DFT results

crystal  space group  method  number of electrons per f.u. not assigned to any atom
La3Mg2Rh3  No. 193  r2SCAN  0.05